Calculated properties

| formula | symmetry | functional | energy above hull (E_hull) [meV atom⁻¹] | E_coh per atom [eV/atom] | D(EF) [per eV per atom] | bare electronic specific heat coefficient γ [mJ/(mol K²)] | density ρ [g cm⁻³] | SOC-corrected formation energy [eV/atom] |
|---|---|---|---|---|---|---|---|---|
| YHfFe4 | F-43m | DFT (r2SCAN) | 55 | 4.94 | 0.31 | 4.38 | 8.77 | -0.083 |
| Ca5LaTl6 | Cmmm, no. 65 | DFT (r2SCAN) | 0.0 | 2.77 | 0.50 | 14.2 | 7.42 | -0.587 |